{"compound": "LiLa4Mn3O12", "space_group": "P-1", "method": "r²SCAN+U", "energy above the convex hull [meV/atom]": 0.0, "DOS at EF [per eV per atom]": 0.05, "band-structure Sommerfeld coefficient γ_band [mJ/(mol K²)]": 2.2, "volumetric mass density [g/cm3]": 6.60}
{"compound": "Ta3Al3B", "space_group": "Fd-3m", "method": "DFT-r2SCAN", "energy above the convex hull [meV/atom]": 90, "cohesive energy (E_coh) [eV/atom]": 6.24, "DOS at EF [per eV per atom]": 0.29, "band-structure Sommerfeld coefficient γ_band [mJ/(mol K²)]": 4.83, "volumetric mass density [g/cm3]": 10.06, "heat of formation with spin-orbit effects included [eV/atom]": -0.415}
{"compound": "SrLa3Au2", "space_group": "Pmc2_1", "method": "DFT-r2SCAN", "energy above the convex hull [meV/atom]": 27, "cohesive energy (E_coh) [eV/atom]": 4.00, "DOS at EF [per eV per atom]": 1.09, "band-structure Sommerfeld coefficient γ_band [mJ/(mol K²)]": 15.36, "volumetric mass density [g/cm3]": 7.93, "heat of formation with spin-orbit effects included [eV/atom]": -0.623}
{"compound": "Ba2Pd8P", "space_group": "Amm2", "method": "DFT-r2SCAN", "energy above the convex hull [meV/atom]": 0.0, "cohesive energy (E_coh) [eV/atom]": 4.25, "DOS at EF [per eV per atom]": 0.44, "band-structure Sommerfeld coefficient γ_band [mJ/(mol K²)]": 11.4, "volumetric mass density [g/cm3]": 8.97}